DFT results

HSE06 hybrid DFT gives Ni2Fr2Br3Cl3 (R-3m) a maximum local spin moment of 1.745 μB.

r2SCAN meta-GGA predicts that SrSO3 (P21/m) has a CBM effective mass of 1.02 m_e.

r2SCAN meta-GGA predicts that Mg6ScCa5 (Immm) has an elastic constant C44 of 31.2 GPa, an elastic constant C55 of 6.3 GPa and an elastic constant C66 of 30.4 GPa.

r2SCAN meta-GGA gives GaPt4Si (P4/mmm) a reflectance at 450 nm of 54 %, a reflectance at 550 nm of 63 %, a reflectance at 633 nm of 63 % and a reflectance at 650 nm of 63 %.

r²SCAN+rVV10 predicts that Ce2SiCl2 (R-3m) has an electron effective mass in the ab plane of 0.37 m_e and a conduction-band effective mass along c of 2.7 m_e.

r2SCAN meta-GGA predicts that AuSbSe (C2/m) has an electronic density of states near the Fermi level (within about 0.2 eV) of 0.194 states/eV per atom.

r²SCAN+rVV10 gives P4/mmm TiAl(110) on Pmc21 InGaN2(100) [wurtzite (11-20)] a minimum atom–atom distance between film and substrate of 1.94 Å and an interface dipole barrier of 0.63 eV.

r2SCAN meta-GGA gives the (113) face of Al3Rh4Ti (P4/mmm) a work function Φ of 4.41 eV.

r2SCAN meta-GGA predicts that PdRuY4 (C2/c) has a magnetic moment of 0.05 μ_B/atom.

optB88-vdW gives MoTa2O8 (Cmm2) a harmonic mean of the directional hole effective masses of 2.287 m_e.

r²SCAN+rVV10 predicts that scandium niobate (010) covered by titanium silicon carbide (0001) has a minimum atom–atom distance between film and substrate of 1.94 Å and an interface dipole barrier of 1.26 eV.

DFT (PBEsol) gives Pt2PbSrBa2O6 (Cm) (+1.6% biaxial strain in the (010) plane, other dimensions held) a minimum optical phonon frequency ω_min at the Γ point (imaginary modes negative) of 28.74 1/cm.

r2SCAN meta-GGA gives the (100) surface of Hf2TiCrN4 (I-4m2) (6.6 Å film) (remark: doubtful) a spin polarization near the Fermi level of -21.71 %.

r²SCAN+U+rVV10 predicts that MnYNaBr6 (P-31c) has an E_hull of 6 meV per atom and a ρ of 3.99 g/cc.

HSE06 hybrid DFT predicts that VNi2AgS4 (P-42m) (+2% biaxial strain in the (001) plane) (remark: doubtful) has a theoretical band gap E_g of 1.23 eV.

HISS+SOC predicts that Al3PSb2 (P3m1) (on the lattice of Ga3PSb2) has a theoretical band gap E_g of 1.19 eV.